formula  symmetry  functional  result
RbLiTlF5  C2/c  r2SCAN meta-GGA  Rb 4p orbital occupancy per atom 6.0; occupied Rb 4p band centre relative to the VBM -6.59 eV; Tl 6s orbital occupancy per atom 0.6; occupied Tl 6s band centre relative to the VBM -4.43 eV; Tl 6p orbital occupancy per atom 0.5; occupied Tl 6p band centre relative to the VBM -2.18 eV
MgCr2Pd9  P4/mmm  r2SCAN meta-GGA  Cr 3d orbital occupancy per atom 4.8; DOS-weighted average of E − EF over occupied Cr 3d states -1.81 eV; Pd 4d orbital occupancy per atom 9.4; DOS-weighted average of E − EF over occupied Pd 4d states -2.72 eV
Sc2Co4Ga3  C2/m  r2SCAN meta-GGA  Ga 4p orbital occupancy per atom 2.6; DOS-weighted average of E − EF over occupied Ga 4p states -3.39 eV
Zr2PS  R3m  r2SCAN meta-GGA  Zr 4d orbital occupancy per atom 3.2; DOS-weighted average of E − EF over occupied Zr 4d states -3.52 eV; P 3p orbital occupancy per atom 3.7; DOS-weighted average of E − EF over occupied P 3p states -4.49 eV; S 3p orbital occupancy per atom 4.6; DOS-weighted average of E − EF over occupied S 3p states -5.49 eV
K2NbO2F3  Pnma  r2SCAN meta-GGA  F 2p orbital occupancy per atom 5.7; occupied F 2p band centre relative to the VBM -2.51 eV
LaAuZn3  Cmcm  r2SCAN meta-GGA  Zn 3d orbital occupancy per atom 10; DOS-weighted average of E − EF over occupied Zn 3d states -7.32 eV
ScMg2Cu  I4/mmm  r2SCAN meta-GGA  Sc 3d orbital occupancy per atom 2.2; DOS-weighted average of E − EF over occupied Sc 3d states -1.40 eV; Cu 3d orbital occupancy per atom 9.7; DOS-weighted average of E − EF over occupied Cu 3d states -3.26 eV
Sr2LaRuO6  C2/m  r2SCAN meta-GGA  O 2p orbital occupancy per atom 5.0; occupied O 2p band centre relative to the VBM -2.36 eV
Sr2AgZn5  Cmcm  r2SCAN meta-GGA  Ag 4d orbital occupancy per atom 9.9; DOS-weighted average of E − EF over occupied Ag 4d states -5.05 eV; Zn 3d orbital occupancy per atom 10; DOS-weighted average of E − EF over occupied Zn 3d states -7.37 eV
PbBiFeTiO6  Imm2  r²SCAN+U  Pb 6s orbital occupancy per atom 1.9; occupied Pb 6s band centre relative to the VBM -5.71 eV; Pb 6p orbital occupancy per atom 0.9; occupied Pb 6p band centre relative to the VBM -3.45 eV; Bi 6s orbital occupancy per atom 1.7; occupied Bi 6s band centre relative to the VBM -8.88 eV
Au3TaTe4  P-43m  r²SCAN+rVV10  Au 5d orbital occupancy per atom 9.7; occupied Au 5d band centre relative to the VBM -4.52 eV; Ta 5d orbital occupancy per atom 4.1; occupied Ta 5d band centre relative to the VBM -2.65 eV; Te 5s orbital occupancy per atom 1.8; occupied Te 5s band centre relative to the VBM -11.61 eV
CaAgCl4  I4_1md  r²SCAN+rVV10  Ag 4d orbital occupancy per atom 9.5; occupied Ag 4d band centre relative to the VBM -3.20 eV; Cl 3p orbital occupancy per atom 5.6; occupied Cl 3p band centre relative to the VBM -2.16 eV
U3Pd20Si6  Fm-3m  r2SCAN meta-GGA  U 6d orbital occupancy per atom 2.4; DOS-weighted average of E − EF over occupied U 6d states -3.35 eV; U 5f orbital occupancy per atom 2.9; DOS-weighted average of E − EF over occupied U 5f states -0.73 eV; Pd 4d orbital occupancy per atom 9.3; DOS-weighted average of E − EF over occupied Pd 4d states -3.51 eV
Ag5SF4  I4/m  r2SCAN meta-GGA  Ag 4d orbital occupancy per atom 9.8; DOS-weighted average of E − EF over occupied Ag 4d states -2.57 eV; S 3p orbital occupancy per atom 4.8; DOS-weighted average of E − EF over occupied S 3p states -3.70 eV; F 2p orbital occupancy per atom 5.7; DOS-weighted average of E − EF over occupied F 2p states -4.25 eV
C13H17NO  P2_1  r²SCAN+rVV10  C 2p orbital occupancy per atom 2.9; occupied C 2p band centre relative to the VBM -4.18 eV; H 1s orbital occupancy per atom 0.7; occupied H 1s band centre relative to the VBM -4.72 eV; O 2p orbital occupancy per atom 4.7; occupied O 2p band centre relative to the VBM -2.34 eV
Sc2Zn3Sn  Fmmm  r2SCAN meta-GGA  Sn 5p orbital occupancy per atom 3.7; DOS-weighted average of E − EF over occupied Sn 5p states -3.08 eV